{"formula": "K4H4TeS3", "sg": "P1", "xc": "PBEsol", "unit cell volume (Z = 1) [Å³]": 268.5, "volume per atom [Å³]": 22.37}
{"formula": "β-CdP2", "sg": "P43212", "xc": "RPBE", "unit cell volume [Å³]": 594.5, "number of atoms in the cell": 24}
{"formula": "NaRu2Ge2", "sg": "I4/mmm", "xc": "r2SCAN", "unit cell volume (10 atoms) [Å³]": 175.8, "volume per atom [Å³]": 17.58}
{"formula": "ScTiFe2O6", "sg": "R3", "xc": "PBE", "remark": "not the ground state", "unit cell volume (hexagonal axes, Z = 3) [Å³]": 327.2, "volume per atom [Å³]": 10.91}
{"formula": "La2TiNbO3N3", "sg": "P21", "xc": "HSE06", "unit cell volume [Å³]": 254.0, "number of formula units Z": 2}
{"formula": "MoW5", "sg": "P4/mmm", "xc": "MACE-MPA-0 (machine-learned potential)", "unit cell volume [Å³]": 95.70, "number of formula units Z": 1}
{"formula": "Pd2TlH", "sg": "I-4m2", "xc": "r2SCAN+rVV10", "unit cell volume (8 atoms) [Å³]": 110.5}
{"formula": "ordered VSi0.75Ge0.25", "sg": "R3", "xc": "PET-OMAD-S (machine-learned potential)", "unit cell volume (hexagonal axes, 24 atoms) [Å³]": 316.6}
{"formula": "AgKF6", "sg": "R-3m", "xc": "LDA", "unit cell volume (hexagonal axes, Z = 3) [Å³]": 313.8, "volume per atom [Å³]": 13.08}
{"formula": "AlB3Sb4", "sg": "R3m", "xc": "r2SCAN", "unit cell volume (hexagonal axes) [Å³]": 496.2, "number of atoms in the cell": 24}
{"formula": "Ag4Al3GaO4Se4", "sg": "R3m", "xc": "PBE+D3(BJ)", "unit cell volume (hexagonal axes) [Å³]": 805.3, "number of atoms in the cell": 48, "volume per atom [Å³]": 16.78}
{"formula": "PdYBC", "sg": "P4/nmm", "xc": "PBEsol", "unit cell volume [Å³]": 106.0, "number of atoms in the cell": 8}